DFT results

r2SCAN+rVV10 gives Cs₂Pd₂Ag (R-3m) (remark: the magnetic order is undecided) a net moment of 0.05 μB/atom.

r2SCAN+U predicts that TiRuO4 (P-421m) has a net moment of 0.00 μB/atom.

DFT (r2SCAN) gives B1 BaO a net moment of 0.00 μB/atom.

DFT (r2SCAN) gives NiPd₆Ga (Cmmm) a net moment of 0.00 μB/atom.